Computed values

r2SCAN meta-GGA run on C₂HfNb in R-3m, neutral carbon monovacancy finished: change in net magnetic moment per vacancy = 0.00 μ_B
r2SCAN+SOC run on VPd6In in P4/mmm finished: magnetocrystalline anisotropy K = -0.075 MJ/m³, magnetic anisotropy ΔE = -0.057 meV per magnetic atom
r2SCAN+U run on B₂GeMnO₆ in R-3 finished: calculated density = 4.42 g/cc, ΔE vs. competing phases = -1 meV per atom
r2SCAN+rVV10 run on Bi₂SeTeY₄ in P2/m finished: formation energy per atom = -1.5 eV per atom
GGA-PBEsol run on CrB-type BMn finished: electrical resistivity at 300 K = 19 uOhm cm [experiment: BMn (Pnma): resistivity = 57 μΩ cm (293 K)]
r2SCAN+rVV10 with HSE06 band edges run on Sb₂S₃ (100) with a tetragonal BaTiO₃ (110) overlayer finished: valence band offset ΔEv (positive if lower in the substrate) = -1.39 eV, conduction band offset ΔEc (positive if lower in the substrate) = 0.11 eV
HSE06+SOC run on Ga₅HO₈ in P6₃mc, electrons in the conduction band finished: Seebeck coefficient S at T = 600 K and doping concentration 1e+18 cm⁻³ = -421 μV K⁻¹, Seebeck coefficient S at T = 600 K and doping concentration 1e+19 cm⁻³ = -229 μV K⁻¹, Seebeck coefficient S at T = 600 K and doping concentration 1e+20 cm⁻³ = -77 μV K⁻¹
r2SCAN+rVV10 run on Al₂MgTe₄ (211) surface in I-4 finished: surface energy γ = 0.6 J/m²
r2SCAN meta-GGA run on NdPtSn in Pnma finished: perceptual lightness L* = 71, CIE 1976 a* coordinate = 3, b* value = 1, C*ab = 4
r2SCAN meta-GGA run on H₆K₂MgRu in P-3m1, temp. 300 K finished: v_median of heat carriers along the axis of smallest κ = 1.7 km/s, median τph (heat carriers, lowest-κ direction) = 8.5 ps
r2SCAN meta-GGA run on Ge₃Ti₂Zr₃ in P6₃/mcm finished: G = 86 GPa, Young's modulus of elasticity = 213 GPa
rVV10 run on HfS₂Se₂Ta in P3m1, neutral selenium-on-sulfur antisite defect (next to 3 Ta), calculated in a cell of 24 atoms finished: mean density of states in a window of roughly ±0.4 eV centred on EF = 0.366 states/eV per atom